[r2SCAN+rVV10] orthorhombic Ag2SnSeS2 (Cmc2_1): unit cell volume (Z = 4) = 602.9 Å³
[DFT (r2SCAN)] trigonal CsTc(SO4)2 (P-3): unit cell volume = 185.3 Å³, number of formula units Z = 1, volume per atom = 15.44 Å³
[mBEEF] tetragonal HfTi4MoSi4 (P4/m): unit cell volume (Z = 1) = 151.4 Å³, volume per atom = 15.14 Å³
[MACE-MPA-0+D3(BJ) (machine-learned potential)] wurtzite magnesium telluride: unit cell volume (4 atoms) = 132.2 Å³, volume per atom = 33.04 Å³
[hybrid DFT (HSE06)] orthorhombic SrCaTi2O6 (Amm2): unit cell volume = 235.0 Å³, number of formula units Z = 2
[PET-OMAD-S (machine-learned potential)] tetragonal KAu2BN2 (I4/mmm): unit cell volume (Z = 2) = 178.3 Å³
[PET-OMAD-S (machine-learned potential)] GaAl3P2As2 (Pm): unit cell volume = 172.6 Å³, number of formula units Z = 1
[DFT (LDA)] tetragonal BaMgSbF (P4/nmm): unit cell volume (8 atoms) = 194.8 Å³
[BEEF-vdW] MgBeCd4Se2Te4 (C2): unit cell volume (24 atoms) = 759.2 Å³
[r2SCAN+D3(BJ)] Zr2IClBr4 (Cm): unit cell volume = 513.7 Å³, number of formula units Z = 2, volume per atom = 32.10 Å³
[SevenNet-l3i5 (machine-learned potential)] zinc-blende boron phosphide: unit cell volume = 93.90 Å³, number of atoms in the cell = 8
[DFT-PBEsol] tetragonal ScGaP2O8 (P-4): unit cell volume (12 atoms) = 206.4 Å³